DFT results

compound & symmetry & functional & result \\
\hline
WMoN$_{2}$ & Pmm2, #25 & RPBE & unit cell volume 41.85 Å³; number of atoms in the cell 4 \\
rhombohedral GeSe & R3m, #160 & LDA & unit cell volume (hexagonal axes) 128.3 Å³; number of atoms in the cell 6; volume per atom 21.38 Å³ \\
Ba$_{2}$Cu$_{2}$ThS$_{5}$ & C2/m, #12 & r2SCAN+rVV10 & unit cell volume 471.8 Å³; number of atoms in the cell 20; volume per atom 23.59 Å³ \\
SmRuGe & P4/nmm, #129 & PBEsol & unit cell volume (6 atoms) 122.1 Å³ \\